Computed values

formula, space group, theory, result
Au₃Y₃Sb₄, "I4̄3d, #220", r2SCAN+rVV10, unit-cell volume (Z = 4) 959.2 Å³; volume per atom 23.98 Å³
InRhHf₄, "P4/mmm, #123", TPSS, unit-cell volume (Z = 1) 120.8 Å³
Ir₃RhTa₄, "Pmmm, #47", r2SCAN, unit-cell volume 126.2 Å³; number of atoms in the cell 8
Ni₂ZrSi₂, "Fmmm, #69", MS-B86bl, unit-cell volume 271.6 Å³; number of atoms in the cell 20
Ge₃Sn₆C, "R3m, #160", GFN1-xTB (tight binding), unit-cell volume (hexagonal axes) 776.8 Å³; number of formula units Z 3; volume per atom 25.89 Å³
AlTaO4, P-4m2, SevenNet-l3i5 (machine-learned potential), unit-cell volume (Z = 1) 60.37 Å³; volume per atom 10.06 Å³
PtZr₄, "I4/m, #87", r2SCAN, unit-cell volume (Z = 2) 210.7 Å³
SnPbLa₄NF, "Pmn2₁, #31", r2SCAN, unit-cell volume 466.6 Å³; number of atoms in the cell 16